{"compound": "Ti4VC2N3", "space_group": "R3m, no. 160", "system": "O_N defect (site 3 of 3), 1/12 substitution", "method": "hybrid DFT (HSE06)", "mean density of states in a window of roughly ±0.4 eV centred on E_F [states/eV per atom]": 0.287}
{"compound": "ZrPdPtAu", "space_group": "I-4m2", "method": "DFT (r2SCAN)", "remark": "metallic, and in good metals electrons carry most of the heat", "Pugh ratio (K/G)": 2.54, "P-wave velocity V_P [km/s]": 4.52, "v_t [km/s]": 2.30, "mean sound velocity v_m [km/s]": 2.58, "Debye temperature (Θ_D) [K]": 299, "theoretical minimum κ_L [W/mK]": 0.77}
{"compound": "Zr5Ru6Sn", "space_group": "Immm, no. 71", "method": "DFT (r2SCAN)", "Zr 4d orbital occupancy per atom": 2.9, "centre of gravity of the occupied Zr 4d states with respect to the Fermi energy [eV]": -3.06, "Ru 4d orbital occupancy per atom": 7.4, "centre of gravity of the occupied Ru 4d states with respect to the Fermi energy [eV]": -2.79, "Sn 5s orbital occupancy per atom": 1.3, "centre of gravity of the occupied Sn 5s states with respect to the Fermi energy [eV]": -8.88}
{"compound": "ScZrPSe", "space_group": "R3m", "system": "(11-20) surface, 7.3 Å film", "method": "DFT (r2SCAN)", "surface energy [J/m2]": 1.4}
{"compound": "Cu4ZnFeGe2S8", "space_group": "Amm2, no. 38", "system": "T = 600 K", "method": "DFT (r2SCAN)", "third-order anharmonic force in classically sampled thermal configurations as a percent of the harmonic force": 30, "percentage share of four-phonon interactions in the scattering of heat-conducting phonons": 25, "Wigner coherence term as a percentage of total κ_L": 7}
{"compound": "CaRuVO6", "space_group": "P-31c, no. 163", "method": "r²SCAN with spin–orbit coupling", "magnetocrystalline anisotropy K [MJ/m³]": 0.92, "magnetocrystalline anisotropy energy [meV per magnetic atom]": 0.63}
{"compound": "Sc3InCN", "space_group": "P-3m1, no. 164", "method": "DFT (r2SCAN)", "mean Bader charge on scandium atoms [e]": 1.68, "mean Bader charge on indium atoms [e]": -0.98, "mean Bader charge on carbon atoms [e]": -2.08, "mean Bader charge on nitrogen atoms [e]": -1.97}
{"compound": "Ba2ZnSb2", "space_group": "Ibam, no. 72", "method": "HSE06 with spin–orbit coupling", "a-axis electrical conductivity per relaxation time σ/τ of the undoped material at room temperature [×10¹⁸ per Ω m s]": 1.7e-05, "a-axis electrical conductivity per relaxation time σ/τ of the undoped material at 600 K [×10¹⁸ per Ω m s]": 0.016, "a-axis electrical conductivity per relaxation time σ/τ of the undoped material at 900 K [×10¹⁸ per Ω m s]": 0.21, "intrinsic σ/τ along b at room temperature [×10¹⁸ per Ω m s]": 3.4e-05, "intrinsic σ/τ along b at 600 K [×10¹⁸ per Ω m s]": 0.025, "intrinsic σ/τ along b at 900 K [×10¹⁸ per Ω m s]": 0.28}
{"compound": "AgInSn", "space_group": "C2/m, no. 12", "system": "+2% uniaxial strain parallel to [001]", "method": "WC", "mean density of states in a window of roughly ±0.2 eV centred on E_F [states/eV per atom]": 0.469}
{"compound": "Ca2Fe22O33", "space_group": "P1, no. 1", "method": "r²SCAN+U", "45 component of the elastic stiffness tensor in Voigt notation [GPa]": -0.8, "46 component of the elastic stiffness tensor in Voigt notation [GPa]": 1.3, "56 component of the elastic stiffness tensor in Voigt notation [GPa]": -7.9}
{"compound": "In3SbS4", "space_group": "C2/m, no. 12", "method": "r²SCAN+rVV10", "magnetic moment [μ_B/atom]": 0.0}
{"compound": "MnP-type WP", "space_group": "Pnma, no. 62", "system": "under biaxial strain of +4.5% in the (001) plane, other dimensions fixed", "method": "DFT (PBEsol)", "lowest optical-branch frequency at the BZ center (negative for an imaginary mode) [cm^-1]": 108.3}
{"compound": "Rb3OsO4(OH)2", "space_group": "P21/m, no. 11", "method": "hybrid DFT (HSE06)", "computed energy gap [eV]": 2.1}
{"compound": "CrAl6", "space_group": "Cmcm, no. 63", "system": "wavelength: 633, thickness: 10", "method": "r²SCAN, from the optical spectrum", "free-carrier plasma frequency ω_p [eV]": 2.26}
{"compound": "K3Sc2AlSb3H3", "space_group": "R3, no. 146", "method": "DFT (r2SCAN)", "lowest optical-branch frequency at the BZ center (negative for an imaginary mode) [cm^-1]": 36.11, "⟨ε_∞⟩": 5.905, "mean long-wavelength refractive index": 2.430}
{"compound": "HgSb2", "space_group": "P-3m1, no. 164", "method": "MACE-MPA-0 (machine-learned potential)", "V/N [Å³ per atom]": 31}